PBE+U gives KGdC2O6 [C2/c] a unit cell volume of 559.6 Å³ and a number of formula units Z of 4. r2SCAN-L gives GaAlN2 [P2/m, #10] a conventional cell volume of 106.3 Å³ and a number of formula units Z of 3. r²SCAN gives BaFe2O6 [P-31m, #162] (remark: not the ground state) a conventional cell volume of 120.2 Å³ and a number of atoms in the cell of 9. PBE+D3(BJ) gives Si2CGe [Pmn21, #31] a conventional cell volume of 124.0 Å³, a number of atoms in the cell of 8 and a volume per atom of 15.50 Å³. GGA-PBEsol predicts that ThPd [Pnma, #62] has a unit-cell volume (Z = 4) of 188.3 Å³. r²SCAN predicts that LaNiIrAl5 [Imm2, #44] has a unit cell volume (16 atoms) of 285.0 Å³. PET-OMat-S (machine-learned potential) predicts that YCuSi [P4/nmm, #129] has a conventional cell volume (Z = 2) of 110.4 Å³. r2SCAN+rVV10 predicts that NaLiPbSe2 [C2/m] has a conventional cell volume (20 atoms) of 503.8 Å³. PET-MAD-S 1.6 (machine-learned potential) predicts that zinc-blende CuCl [F-43m, #216] has a unit cell volume (8 atoms) of 153.0 Å³. r²SCAN gives NaCuC2 [P4/mmm, #123] a cell volume V (Z = 1) of 68.19 Å³. GGA-PBEsol gives Al3N2As [Imm2] a unit cell volume of 161.3 Å³ and a number of atoms in the cell of 12. r2SCAN+rVV10 predicts that Rh2WO7 [P21/c, #14] has a unit-cell volume of 450.0 Å³ and a number of formula units Z of 4. GGA-PBE gives MnS [R-3m, #166] a cell volume V (hexagonal axes) of 101.3 Å³, a number of formula units Z of 3 and a volume per atom of 16.88 Å³. mBEEF predicts that Fr2CuAgTiTe4 [C222] has a cell volume (Z = 2) of 654.0 Å³. r2SCAN-L gives NbNiRhAl3 [I4/mmm, #139] a conventional cell volume (Z = 4) of 335.5 Å³ and a volume per atom of 13.98 Å³. r²SCAN gives Ta8Mo [I4/mmm, #139] a volume of the conventional unit cell of 319.1 Å³ and a number of formula units Z of 2. PET-OMat-S (machine-learned potential) gives Pb2MgS2Se [P-3m1] a cell volume V of 148.4 Å³ and a number of formula units Z of 1. PET-OMat-S (machine-learned potential) gives Mg2ZnC3N6 [C2/m, #12] a conventional cell volume (24 atoms) of 267.2 Å³. r²SCAN predicts that LiMn2F5 [I-42m] has a unit cell volume of 187.7 Å³ and a number of atoms in the cell of 16. r²SCAN predicts that SrAuZn2In [Imm2, #44] has a volume of the unit cell (10 atoms) of 223.8 Å³. r²SCAN gives HfGeO4 [I41/amd, #141] a unit-cell volume of 278.4 Å³ and a number of atoms in the cell of 24. PET-OMAD-S (machine-learned potential) gives Ni4GeSi3 [R3] a volume of the conventional unit cell (hexagonal axes, 24 atoms) of 277.2 Å³. SevenNet-0 (machine-learned potential) predicts that α-Sn has a cell volume V of 293.1 Å³ and a number of atoms in the cell of 8. r²SCAN gives Cu2YGaSe4 [I-42m, #121] a volume of the conventional unit cell of 384.4 Å³ and a number of atoms in the cell of 16. r²SCAN gives HfGeSi2O8 [P3, #143] a unit cell volume of 223.2 Å³, a number of formula units Z of 1 and a volume per atom of 18.60 Å³. OFR2 predicts that SrCuSCl [P4/nmm] has a conventional cell volume (8 atoms) of 163.1 Å³ and a volume per atom of 20.38 Å³. HSE predicts that Y2O2Te [P-3m1] has a cell volume (5 atoms) of 94.25 Å³. r²SCAN predicts that Al3TiRh4 [P4/mmm, #123] has a cell volume V of 108.9 Å³, a number of atoms in the cell of 8 and a volume per atom of 13.61 Å³. GGA-PBEsol predicts that MnNi6Cd [P4/mmm, #123] has a unit cell volume (8 atoms) of 92.66 Å³. r2SCAN+rVV10 gives ZnAlSbTe [R3m, #160] a cell volume V (hexagonal axes) of 344.2 Å³ and a number of atoms in the cell of 12. GGA-PBEsol gives Pb3HfTi2O9 [Cmmm, #65] a cell volume V (30 atoms) of 381.0 Å³. GGA-PBEsol predicts that Zn2OS [I-42d] has a volume of the conventional unit cell of 240.8 Å³ and a number of formula units Z of 4.